Calculated properties

PET-OMat-S (machine-learned potential) predicts that B2NP (P3m1) has an energy of formation of -0.28 eV/atom. r²SCAN predicts that Sr2AsF (Cmcm) has an energy of formation of -2.44 eV/atom. GGA-PBEsol gives In2Ga3AlAs3P3 (Cm) an energy of formation of -0.30 eV/atom. r²SCAN predicts that Ba2MgMoN4 (P3_121) has an energy of formation of -1.06 eV/atom. r²SCAN gives palladium diselenide (PdSe2) (Pnnm) an energy of formation of -0.28 eV/atom. Experimentally, SnSe (Pnma) has a formation enthalpy of -21.5 kcal/mol (298 K). MACE-MPA-0 (machine-learned potential) gives alpha-tin monoselenide (remark: doubtful: it includes the strain energy of another functional's geometry) an energy of formation of -0.44 eV/atom. r2SCAN+rVV10 predicts that NaBa3SiSb (Pmn2_1) has an energy of formation of -0.74 eV/atom. r2SCAN+rVV10 gives Cs2As3 (Fmmm) an energy of formation of -0.59 eV/atom. r2SCAN+rVV10 gives MgMnO3 ilmenite an energy of formation of -2.51 eV/atom. r2SCAN+rVV10 gives Hg4CdO5 (C2) an energy of formation of -0.62 eV/atom. r²SCAN predicts that Ta6SnSi (Pm-3) has an energy of formation of -0.16 eV/atom. r2SCAN+rVV10 predicts that RbCr3O8 (C2/m) has an energy of formation of -2.09 eV/atom. r²SCAN gives SrPtSi (P2_1/c) an energy of formation of -1.01 eV/atom. r²SCAN predicts that SrHgS2 (Pnnm) has an energy of formation of -1.37 eV/atom. In experiments on Na3VO4 (phase not stated), the formation enthalpy is -420 kcal/mol, or -2.28 eV/atom (298 K). r²SCAN gives Na3VO4 (P21/c) an energy of formation of -2.33 eV/atom. r2SCAN+U predicts that CoNbO4 (C2/m) (no spin) has an energy of formation of -2.21 eV/atom. GGA-PBEsol gives TiMoGe (R3m) an energy of formation of 0.02 eV/atom. r²SCAN predicts that CsNaBaH4 (I4mm) has an energy of formation of -0.42 eV/atom. PET-OMAD-S (machine-learned potential) predicts that HfZrSiN3 (I4mm) has an energy of formation of -1.24 eV/atom. r²SCAN predicts that Tm3Cu3In3N (P-6) has an energy of formation of -0.61 eV/atom. LDA predicts that CdIn2 (Fm-3m) has an energy of formation of 0.04 eV/atom. r2SCAN+rVV10 predicts that Li3Pt2Bi2 (Pmn2_1) has an energy of formation of -0.52 eV/atom. GGA-PBE predicts that Ba3Mo4Rh2P6 (I4/mmm) has an energy of formation of -0.78 eV/atom. r²SCAN predicts that K7Li8Sb3 (P-3m1) has an energy of formation of -0.46 eV/atom.